{"formula": "ordered CuBSe1.5S0.5", "sg": "#5", "xc": "r2SCAN", "c_V(298 K) [J/(g K)]": 0.399}
{"formula": "Sn2MnY6S14", "sg": "#143", "xc": "r2SCAN", "c_V(298 K) [J/(g K)]": 0.412}
{"formula": "SrBaNF", "sg": "#160", "xc": "r2SCAN", "c_V(298 K) [J/(g K)]": 0.358}
{"formula": "alpha-Pb3V2O8", "sg": "C2", "xc": "r2SCAN", "c_V(298 K) [J/(g K)]": 0.301}
{"formula": "FeCaF5", "sg": "#14", "xc": "r2SCAN+U", "c_V(298 K) [J/(g K)]": 0.775}
{"formula": "Au2SrS2", "sg": "#141", "xc": "r2SCAN+rVV10", "c_V(298 K) [J/(g K)]": 0.214}
{"formula": "X2-lutetium orthosilicate", "sg": "#15", "xc": "r2SCAN", "c_V(298 K) [J/(g K)]": 0.314}
{"formula": "alpha-cadmium(II) chromate", "xc": "r2SCAN", "c_V(298 K) [J/(g K)]": 0.484}
{"formula": "BiSrO2F", "sg": "#11", "xc": "r2SCAN", "c_V(298 K) [J/(g K)]": 0.311}
{"formula": "marokite (Mn2CaO4)", "xc": "r2SCAN+U", "c_V(298 K) [J/(g K)]": 0.629}
{"formula": "MgScO4B", "sg": "#62", "xc": "r2SCAN", "c_V(298 K) [J/(g K)]": 0.794}
{"formula": "CuSm3SiS7", "sg": "#173", "xc": "r2SCAN", "c_V(298 K) [J/(g K)]": 0.348}
{"formula": "BeCsCl3", "sg": "#12", "xc": "r2SCAN+rVV10", "c_V(298 K) [J/(g K)]": 0.444}
{"formula": "AuAgF6", "sg": "#149", "xc": "r2SCAN", "c_V(298 K) [J/(g K)]": 0.409}
{"formula": "Ga3AlO6", "sg": "P-1", "xc": "r2SCAN", "c_V(298 K) [J/(g K)]": 0.530}
{"formula": "Na6O9S2", "sg": "#225", "xc": "r2SCAN", "c_V(298 K) [J/(g K)]": 0.897}
{"formula": "RuSi4P4", "sg": "#1", "xc": "r2SCAN", "c_V(298 K) [J/(g K)]": 0.533}
{"formula": "beta-Gd2B4O9", "xc": "r2SCAN", "c_V(298 K) [J/(g K)]": 0.427}
{"formula": "AuCaSrSb", "sg": "#216", "xc": "r2SCAN+rVV10", "c_V(298 K) [J/(g K)]": 0.219}
{"formula": "In2MnF6", "sg": "#2", "xc": "r2SCAN+U", "c_V(298 K) [J/(g K)]": 0.501}
{"formula": "MnNaCs2F6", "sg": "#139", "xc": "r2SCAN+U", "c_V(298 K) [J/(g K)]": 0.490}
{"formula": "half-Heusler SnPtZr", "xc": "r2SCAN", "c_V(298 K) [J/(g K)]": 0.176}
{"formula": "NbO2I", "sg": "#62", "xc": "r2SCAN+rVV10", "c_V(298 K) [J/(g K)]": 0.320}
{"formula": "ZnNiO2", "sg": "R-3m", "xc": "r2SCAN+U", "c_V(298 K) [J/(g K)]": 0.532}